r2SCAN+rVV10 gives RbKCd2P2 in P-3m1 (at 300 K) a lattice thermal conductivity along the a axis of 2.6 W/m·K, a b-direction phonon thermal conductivity kph of 2.6 W/m·K and a lattice thermal conductivity along the c axis of 0.93 W/m·K. r2SCAN meta-GGA gives SrCuCrSe3 in #11 a hole eff. mass (b direction) of 0.32 m_0, an effective mass of holes at 4° to the bc-plane normal of 4.5 m_0 and a hole effective mass mh* at 4° from [001] of 38 m_0. optPBE-vdW predicts that the (001) surface of In4GeS3 in Pmmn (8.5 Å film) has a work function of 4.5 eV. HSE06 hybrid DFT gives Li5PuSe4 in #71 a theoretical Eg^dir of 2.84 eV.